According to r²SCAN, TiGe2O6 (C2/c) (at 600 K) has a phonon frequency at which cumulative κ_lat reaches 50% of the total of 109 cm-1 and a phonon frequency at which cumulative κ_lat reaches 90% of the total of 492 cm-1.
According to r²SCAN, Cu2ZnSiSe2S2 (Fmm2) (at 600 K) has a phonon frequency at which cumulative κ_lat reaches 50% of the total of 36 cm-1 and a phonon frequency at which cumulative κ_lat reaches 90% of the total of 65 cm-1.
According to r2SCAN+U, MgNi2IrO6 (R3) (at 300 K) has a phonon frequency at which cumulative κ_lat reaches 50% of the total of 69 cm-1 and a phonon frequency at which cumulative κ_lat reaches 90% of the total of 125 cm-1.
According to r2SCAN+rVV10, Ga2 Mg1 Te4 (I4̄) (calculated at 300 K) has a phonon frequency at which cumulative κ_lat reaches 50% of the total of 31 cm-1 and a phonon frequency at which cumulative κ_lat reaches 90% of the total of 69 cm-1.
According to r2SCAN+rVV10, AgSbS (Pnma) (at 300 K) has a phonon frequency at which cumulative κ_lat reaches 50% of the total of 30 cm-1 and a phonon frequency at which cumulative κ_lat reaches 90% of the total of 101 cm-1.
According to r2SCAN+rVV10, Br4 Cs2 I2 Pd1 (I4/mmm) (calculated at 300 K) has a phonon frequency at which cumulative κ_lat reaches 50% of the total of 27 cm-1 and a phonon frequency at which cumulative κ_lat reaches 90% of the total of 54 cm-1.
According to r2SCAN+rVV10, BaMgS2 (Pmmn) (at 600 K) has a phonon frequency at which cumulative κ_lat reaches 50% of the total of 49 cm-1 and a phonon frequency at which cumulative κ_lat reaches 90% of the total of 245 cm-1.
According to r²SCAN, type-II clathrate Si (Fd-3m) (at 300 K) has a phonon frequency at which cumulative κ_lat reaches 50% of the total of 71 cm-1 and a phonon frequency at which cumulative κ_lat reaches 90% of the total of 160 cm-1.
At the r2SCAN+rVV10 level, ordered TlTe₀.₅S₁.₅ (Pnma) (calculated at 300 K) shows a phonon frequency at which cumulative κ_lat reaches 50% of the total of 20 cm-1 and a phonon frequency at which cumulative κ_lat reaches 90% of the total of 73 cm-1.
At the r2SCAN+U level, Fe1 O10 P2 Ti2 (P2₁/c) (calculated at 300 K) shows a phonon frequency at which cumulative κ_lat reaches 50% of the total of 72 cm-1 and a phonon frequency at which cumulative κ_lat reaches 90% of the total of 277 cm-1.
At the r²SCAN level, Ge2 N2 O1 (Cmc2₁) (calculated at 600 K) shows a phonon frequency at which cumulative κ_lat reaches 50% of the total of 68 cm-1 and a phonon frequency at which cumulative κ_lat reaches 90% of the total of 182 cm-1.
According to r²SCAN, Ca1 Co1 N2 Sr1 (C2/m) (calculated at 300 K) has a phonon frequency at which cumulative κ_lat reaches 50% of the total of 59 cm-1 and a phonon frequency at which cumulative κ_lat reaches 90% of the total of 132 cm-1.
According to r2SCAN+U, As2 Co7 O12 (Imma) (calculated at 600 K) has a phonon frequency at which cumulative κ_lat reaches 50% of the total of 63 cm-1 and a phonon frequency at which cumulative κ_lat reaches 90% of the total of 120 cm-1.
At the r²SCAN level, Al1 As1 (calculated at 600 K) shows a phonon frequency at which cumulative κ_lat reaches 50% of the total of 80 cm-1 and a phonon frequency at which cumulative κ_lat reaches 90% of the total of 126 cm-1.
According to r2SCAN+U, double perovskite Tb₂NiMnO₆ (calculated at 300 K) has a phonon frequency at which cumulative κ_lat reaches 50% of the total of 59 cm-1 and a phonon frequency at which cumulative κ_lat reaches 90% of the total of 191 cm-1.
At the r²SCAN level, Na1 O6 Sr3 Ta1 (R3̄c) (calculated at 600 K) shows a phonon frequency at which cumulative κ_lat reaches 50% of the total of 58 cm-1 and a phonon frequency at which cumulative κ_lat reaches 90% of the total of 183 cm-1.
At the r²SCAN level, Al2 Ge1 O4 (Ama2) (calculated at 600 K) shows a phonon frequency at which cumulative κ_lat reaches 50% of the total of 66 cm-1 and a phonon frequency at which cumulative κ_lat reaches 90% of the total of 236 cm-1.
At the r2SCAN+U level, Sr3CoRuO6 (C2/c) (at 300 K) shows a phonon frequency at which cumulative κ_lat reaches 50% of the total of 58 cm-1 and a phonon frequency at which cumulative κ_lat reaches 90% of the total of 164 cm-1.
At the r²SCAN level, Ag6 Ge1 O8 Se1 (I4₁/amd) (calculated at 300 K) shows a phonon frequency at which cumulative κ_lat reaches 50% of the total of 37 cm-1 and a phonon frequency at which cumulative κ_lat reaches 90% of the total of 191 cm-1.
At the r2SCAN+U level, Al1 Ga2 O6 V1 (C2/c) (calculated at 600 K) shows a phonon frequency at which cumulative κ_lat reaches 50% of the total of 78 cm-1 and a phonon frequency at which cumulative κ_lat reaches 90% of the total of 214 cm-1.
According to r2SCAN+U, Cr4V2O9 (P-3c1) (at 300 K) has a phonon frequency at which cumulative κ_lat reaches 50% of the total of 100 cm-1 and a phonon frequency at which cumulative κ_lat reaches 90% of the total of 248 cm-1.
According to r²SCAN, ZnInPS (R3m) (at 300 K) has a phonon frequency at which cumulative κ_lat reaches 50% of the total of 43 cm-1 and a phonon frequency at which cumulative κ_lat reaches 90% of the total of 89 cm-1.
At the r2SCAN+rVV10 level, wurtzite CdTe (P6₃mc) (calculated at 300 K) shows a phonon frequency at which cumulative κ_lat reaches 50% of the total of 25 cm-1 and a phonon frequency at which cumulative κ_lat reaches 90% of the total of 67 cm-1.
According to r2SCAN+rVV10, Pb2CdO2Cl2 (C2/m) (at 300 K) has a phonon frequency at which cumulative κ_lat reaches 50% of the total of 33 cm-1 and a phonon frequency at which cumulative κ_lat reaches 90% of the total of 143 cm-1.